Ag2InSbS4 (space group Pmn21, orthorhombic)
functional: r²SCAN+rVV10
density-of-states mass of conduction electrons: 0.68 m₀
effective density of states in the conduction band at room temperature: 1.4e+19 cm^-3
energy separation to the next conduction band: 0.00 eV
hole mass: 0.89 m₀
density of states effective mass of holes: 0.99 m₀
N_V (300 K): 2.5e+19 cm^-3

BaAgVS4 (space group P21/m), electrons
functional: r²SCAN+SOC
remark: The undoped crystal's own electrons and holes change the coefficient by 10 μV/K or more up to 10¹⁸ per cm³ at 900 K, and the second set's often at heavier doping and lower temperature too. Those values hang on the gap, and on giving electrons and holes the same relaxation time. r2SCAN usually makes a gap too narrow
Seebeck coefficient at room temperature and a carrier concentration of 1e+18 cm⁻³: -570 μV/K
Seebeck coefficient at room temperature and a carrier concentration of 1e+19 cm⁻³: -373 μV/K
Seebeck coefficient at room temperature and a carrier concentration of 1e+20 cm⁻³: -190 μV/K
Seebeck coefficient at room temperature and a carrier concentration of 1e+21 cm⁻³: -77 μV/K

CaAg2GeF8 (space group P2/m, monoclinic)
functional: r²SCAN
remark: has imaginary modes; without LO-TO splitting
maximum zone-center phonon frequency (no LO-TO splitting): 614 cm⁻¹

Si3Ge(112) [diamond structure (110)]/AlInP2(100) [zincblende (110)] heterostructure, coincidence cell 2
functional: r²SCAN+rVV10
remark: not checked against measurements
ΔE_v (Si3Ge relative to AlInP2): 0.72 eV
ΔE_c (Si3Ge relative to AlInP2): -0.63 eV